Calculated properties

Ba2NiPt3Sb4 (P-4m2) | DFT-HSE06 | theoretical E_g 0.00 eV